First-principles data

P4/nmm PbBrF(001) covered by P-3m1 La2O2Se(01-11)
functional: r2SCAN+rVV10
W_sep: 0.51 J/m2
shortest distance across the interface: 2.82 Å
interfacial dipole shift: -1.18 eV

Hf4MnRu5 in P4/mmm
functional: r2SCAN meta-GGA
shear modulus G: 103 GPa
Young's modulus: 263 GPa
Poisson ratio: 0.28
mass per unit volume: 13 g/cm^3
incompressibility K: 201 GPa
universal anisotropy: 0.19

Mn4SiO7 in P6_3, at 300 K
functional: r2SCAN+U
median v_g (heat carriers, lowest-κ direction): 2.4 km s⁻¹
τ_median of heat carriers along the axis of smallest κ: 11 ps

Sc2Zr4Sn3C3 in C2/c
functional: r2SCAN meta-GGA
Drude plasma energy ħΩ_p: 3.94 eV
r.m.s. Fermi speed: 5.76 ×10⁵ m/s
bulk resistivity × electron mean free path: 19.8 ×10⁻¹⁶ Ω m²
minimum unscreened plasma frequency: 2.67 eV
largest principal value of ω_p: 4.45 eV
best-axis ρλ: 16.5 ×10⁻¹⁶ Ω m²

Sc(TeO3)F in Pnna, chlorine atom occupying an oxygen lattice site, site 8e at 0.05 0.16 0.35, in the growth that favours it most
functional: r2SCAN with HSE06 band edges
formation energy E_f of the defect with charge +1 for a Fermi level at the top of the valence band: -0.60 eV
formation energy E_f of the defect with charge 0 for a Fermi level at the top of the valence band: 2.17 eV
formation energy E_f of the defect with charge -1 for a Fermi level at the top of the valence band: 5.03 eV

BaBi2O4 in R-3m, 2D slab, 3 layers
functional: HSE06+D3
average nearest-neighbor distance: 2.187 Å
thickness excluding van der Waals radii: 27.43 Å
mean spacing of neighbouring layers: 10.39 Å

SrIr2P2 in P3_221, at 600 K
functional: r2SCAN meta-GGA
50% thermal conductivity accumulation frequency: 49 cm-1
90% thermal conductivity accumulation frequency: 100 cm-1

AgSnAsTe3 in P2_1/m
functional: r2SCAN+rVV10
number of electrons in occupied 4s states per As atom: 1.9
normalized first moment of the occupied As 4s projected density of states about the VBM: -10.75 eV
number of electrons in occupied 4p states per As atom: 3.0
normalized first moment of the occupied As 4p projected density of states about the VBM: -4.00 eV
number of electrons in occupied 5s states per Te atom: 1.8
normalized first moment of the occupied Te 5s projected density of states about the VBM: -11.08 eV